Calculated properties

cubic Be4CuZn in F-43m / PET-OMat-S (machine-learned potential) / cell volume 225.2 Å³ / number of atoms in the cell 24
orthorhombic NiSi in Pmmn / DFT (PBEsol) / cell volume (4 atoms) 45.26 Å³
V2O3(OH) in P21/m / r2SCAN+U / cell volume (14 atoms) 128.2 Å³ / volume per atom 9.160 Å³
paraelectric LiTaO3 / B3LYP / cell volume (hexagonal axes, 30 atoms) 323.1 Å³